DFT results

Pt2SnU2 (P4_2/mnm) by r²SCAN → electric field gradient Vzz at Sn 2.24 ×10²¹ V/m², EFG asymmetry (Sn) 0.00
Al2S5V2 (R3m) by r2SCAN+rVV10 → elastic shear modulus 26 GPa, elastic modulus 66 GPa
BaCu2GeS4 (P3_121), antisite Ba on the Cu sublattice (BaCu) by r2SCAN with HSE06 band edges (remark: further charges may be stable) → (−1/+1) defect level above the top of the valence band 1.79 eV, (−1/+1) defect level below the bottom of the conduction band 0.59 eV
praseodymium oxyiodide (P4/nmm) by r2SCAN+rVV10 → elastic shear modulus 23.7 GPa, elastic modulus 57.7 GPa, Poisson ratio (ν) 0.22, D_calc 6.07 g/cm^3, bulk modulus 25.1 GPa, universal elastic anisotropy index 2.8